Simulation summary

Calculations on NiSi₂ (Fm-3m) with vdW-DF2 yield a unit-cell volume (12 atoms) of 176.8 Å³.
Calculations on Ti2TaSi6 (C222) with SCAN+rVV10 yield a unit-cell volume of 252.5 Å³ and a number of formula units Z of 2.
Calculations on Ti2Si3C3Sn2 (R3m) with rev-vdW-DF2 yield a unit-cell volume (hexagonal axes) of 461.1 Å³, a number of formula units Z of 3 and a volume per atom of 15.37 Å³.
Calculations on TiSi₂C₃ (P3m1) with DFT (PBEsol) yield a unit-cell volume of 67.01 Å³, a number of formula units Z of 1 and a volume per atom of 11.17 Å³.
With PET-OMAD-S (machine-learned potential), we obtain for Y₅AuTe₄ (I4/m) a unit-cell volume (20 atoms) of 549.7 Å³.
Calculations on Li₆PO₅I (F-43m) with DFT (r2SCAN) yield a unit-cell volume (52 atoms) of 590.5 Å³.
With PET-OMAD-S (machine-learned potential), we obtain for ScPd₇Ga₂ (I4/mmm) a unit-cell volume (20 atoms) of 315.9 Å³.
Calculations on LaFeSi (P4/nmm) with DFT (r2SCAN) yield a unit-cell volume of 124.0 Å³ and a number of formula units Z of 2.
Calculations on ThCr2Si2-type GdIr₂Si₂ with DFT (PBEsol) yield a unit-cell volume (10 atoms) of 162.9 Å³.
Calculations on CsRbIn₂Br₄ (P1) with DFT (PBEsol) yield a unit-cell volume of 934.9 Å³ and a number of formula units Z of 3.
With DFT (PBE), we obtain for Sc₂AlGaO₆ (R3) a unit-cell volume (hexagonal axes) of 317.7 Å³ and a number of atoms in the cell of 30.
With DFT (PBEsol), we obtain for Hg2Cd4Se5Te (P3m1) a unit-cell volume of 353.6 Å³, a number of atoms in the cell of 12 and a volume per atom of 29.47 Å³.
With hybrid DFT (HSE06), we obtain for CdZnGe₂O₆ (R-3) a unit-cell volume (hexagonal axes) of 635.4 Å³, a number of formula units Z of 6 and a volume per atom of 10.59 Å³.
Calculations on LaAuO (P4/nmm) with DFT (r2SCAN) yield a unit-cell volume of 124.0 Å³ and a number of formula units Z of 2.
With DFT (r2SCAN), we obtain for ZrTiZn (I4mm) a unit-cell volume (6 atoms) of 109.5 Å³.
With rigid-ion Morse (force field), we obtain for BaSrTi₂O₆ (Amm2) (remark: doubtful) a unit-cell volume of 249.0 Å³, a number of atoms in the cell of 20 and a volume per atom of 12.45 Å³.